Simulation summary

Crystal  Space group  System  Method  Remark  Result
Ti8Rh7Al15  Imm2  -  RPBE  -  RPBE ΔE_ads(*H) -0.94 eV; RPBE adsorption energy of OH -1.898 eV; E_ads(H) − E_ads(OH) (RPBE) 0.96 eV
Pd11Ge2Te2  Fd-3m  -  RPBE  -  RPBE ΔE_ads(*H) -0.39 eV
KAu₄Sn₆(0 1 1) surface  Fddd  -  RPBE  relaxed again to a volume 8% larger than its try's  RPBE ΔE_ads(*H) 0.332 eV; RPBE adsorption energy of CO -0.13 eV; E_ads(H) − E_ads(CO) (RPBE) 0.46 eV
Ba₂Nb₁₅O₃₂(0001) surface  R-3  -  RPBE  -  RPBE ΔE_ads(*H) -0.99 eV
ScVO4  Cmcm  (011) surface  RPBE  -  RPBE ΔE_ads(*H) 0.30 eV